Calculated properties

formula & space group & theory & result \\
\hline
CeScS3 & Pnma & r2SCAN & unit-cell volume 449.6 Å³; number of atoms in the cell 20 \\
GeSnSr$_{2}$Zn$_{2}$ & P$\bar{6}$m2 & MACE-MPA-0 (machine-learned potential) & unit cell volume 161.5 Å³; number of formula units Z 1; volume per atom 26.92 Å³ \\
Br$_{6}$CaInMgNa & R3 & HSE03+SOC & unit-cell volume (hexagonal axes) 941.4 Å³; number of atoms in the cell 30 \\
GaAl$_{2}$Sb$_{3}$ (gallium aluminum antimonide) & P3m1 & PBE & unit-cell volume 181.0 Å³; number of atoms in the cell 6 \\
Pb$_{3}$SnS$_{4}$ (lead tin sulfide) & C2/m & r2SCAN & unit cell volume 418.2 Å³; number of atoms in the cell 16 \\
CaCoP & P4/nmm & r²SCAN+rVV10 & conventional cell volume 112.2 Å³; number of atoms in the cell 6 \\
Ag$_{3}$P$_{11}$ (silver phosphide) & Cm & PET-OMAD-S (machine-learned potential) & unit cell volume 553.8 Å³; number of atoms in the cell 28 \\
Hf$_{2}$AgTe (hafnium silver telluride) & P4/nmm & r2SCAN & unit cell volume 182.2 Å³; number of atoms in the cell 8 \\
NaO$_{2}$P & Imm2 & PBE+D3(BJ) & unit cell volume 123.8 Å³; number of formula units Z 2; volume per atom 15.47 Å³ \\
S$_{3}$SeSnZr & P3m1 & PBE+D3(BJ) & unit cell volume 136.4 Å³; number of atoms in the cell 6 \\
NaErCl$_{4}$ (sodium erbium chloride) & P2/c & r2SCAN & conventional cell volume 322.6 Å³; number of atoms in the cell 12; volume per atom 26.88 Å³ \\
PdNiAuIn$_{2}$ intermetallic & P3m1 & MACE-MPA-0 (machine-learned potential) & cell volume V (Z = 1) 93.23 Å³ \\
YNiSb (yttrium nickel antimonide) & F$\bar{4}$3m & r2SCAN & conventional cell volume (12 atoms) 253.7 Å³ \\
Na$_{2}$TaNbO$_{6}$ (sodium tantalum niobium oxide) & R$\bar{3}$ & MACE-MPA-0 (machine-learned potential) & volume of the unit cell (hexagonal axes, 30 atoms) 369.3 Å³ \\
γ-TiAl & P4/mmm & r2SCAN & cell volume 32.12 Å³; number of atoms in the cell 2 \\
EuAcBe$_{2}$Si$_{2}$ (europium actinium beryllium silicide) & P6$_{3}$/mmc & r2SCAN & unit cell volume 252.2 Å³; number of atoms in the cell 12 \\
MnCuGa$_{2}$ intermetallic & P4/mmm & PET-OMat-S (machine-learned potential) & unit cell volume (4 atoms) 54.13 Å³ \\
AuGeAs & C2 & HSE06 & unit-cell volume (12 atoms) 261.9 Å³ \\
NiAl3 & Cmcm & vdW-DF-cx & unit cell volume 235.5 Å³; number of atoms in the cell 16; volume per atom 14.72 Å³ \\
CaAl$_{2}$Ga$_{2}$ intermetallic & P$\bar{3}$m1 & r2SCAN & cell volume 111.8 Å³; number of atoms in the cell 5; volume per atom 22.35 Å³ \\
Pt & R-3m & vdW-DF-cx & unit cell volume (hexagonal axes, 9 atoms) 137.4 Å³ \\
Cu2ZnMn(AsO4)2 & P1 & r²SCAN+U & unit cell volume 192.1 Å³; number of atoms in the cell 14 \\
orthorhombic GeS & Pnma & MACE-MPA-0 (a learned potential that was trained on PBE), at its own relaxed structure and not DFT's & cell volume 175.9 Å³; number of atoms in the cell 8 \\
InScN$_{2}$ (indium scandium nitride) & P3m1 & RPBE & unit cell volume 62.70 Å³; number of formula units Z 1; volume per atom 15.68 Å³ \\